Task: estimate the r2SCAN+U result for NpUCsO6 (Imma, No. 74).
Answer: E_above_hull 34 meV per atom and density ρ 6.70 g cm⁻³

Q: What does r2SCAN+rVV10 give for C6H12N4OS (P-1, No. 2)?
A: The E_above_hull is 252 meV per atom, the atomization energy per atom is 4.25 eV/atom and the density ρ is 1.47 g cm⁻³.

Task: estimate the r2SCAN+rVV10 result for EuH4P2O8 (P1, No. 1).
Answer: E_above_hull 11 meV per atom, atomization energy per atom 4.88 eV/atom and density ρ 3.66 g cm⁻³

Task: estimate the r2SCAN result for PaBi2Rb3O9 (P-3m1, No. 164).
Answer: E_above_hull 30 meV per atom, atomization energy per atom 4.53 eV/atom, density ρ 7.46 g cm⁻³ and formation enthalpy with spin-orbit coupling -1.890 eV/atom

Q: What does r2SCAN give for Rb3In3RhO8 (R-3m)?
A: The E_above_hull is 16 meV per atom, the atomization energy per atom is 4.09 eV/atom and the density ρ is 5.79 g cm⁻³.

Q: What does r2SCAN give for Sc2YIO8 (Cmmm, No. 65)?
A: The E_above_hull is 34 meV per atom, the atomization energy per atom is 5.54 eV/atom, the density ρ is 4.78 g cm⁻³ and the formation enthalpy with spin-orbit coupling is -2.517 eV/atom.

Task: estimate the r2SCAN+rVV10 result for C8H20N2O10 (P21/c, No. 14).
Answer: E_above_hull 130 meV per atom, atomization energy per atom 4.36 eV/atom and density ρ 1.54 g cm⁻³

Task: estimate the r2SCAN+rVV10 result for BiRb4Cs2Sb (P-6m2, No. 187).
Answer: E_above_hull 63 meV per atom, atomization energy per atom 1.76 eV/atom, density ρ 3.77 g cm⁻³ and formation enthalpy with spin-orbit coupling -0.482 eV/atom

Q: What does r2SCAN+U give for Cu2CeKCl8 (P-1, No. 2)?
A: The E_above_hull is 94 meV per atom and the density ρ is 2.83 g cm⁻³.

Q: What does r2SCAN give for KBaSiO4H (P21, No. 4)?
A: The E_above_hull is 22 meV per atom, the atomization energy per atom is 5.22 eV/atom and the density ρ is 3.66 g cm⁻³.

Task: estimate the r2SCAN+rVV10 result for InY2CsS4 (P-6m2, No. 187).
Answer: E_above_hull 49 meV per atom, atomization energy per atom 4.95 eV/atom and density ρ 4.27 g cm⁻³

Task: estimate the r2SCAN result for SrCsH2F (P4/mmm, No. 123).
Answer: E_above_hull 30 meV per atom, atomization energy per atom 3.15 eV/atom and density ρ 3.58 g cm⁻³